{"compound": "Mn3O(PO4)3", "space_group": "P21/m", "method": "r2SCAN+U", "magnetic moment per atom [μ_B/atom]": 0.53}
{"compound": "alpha-Al2O3", "space_group": "R-3c", "system": "P dopant on an O site", "method": "r2SCAN with HSE06 band edges", "remark": "further charges may be stable", "zero-phonon energy for hole capture at a centre of charge -1 [eV]": 4.61, "relaxation energy for hole capture in charge state -1 [eV]": 1.19, "average phonon energy for hole capture in charge state -1 [meV]": 86, "Huang–Rhys factor S (lower bound, hole capture, q = -1)": 13.8, "ΔE_b (classical, nonradiative hole capture, q = -1) [eV]": 2.47, "luminescence peak if a centre of charge -1 captures a hole radiatively [eV]": 3.42}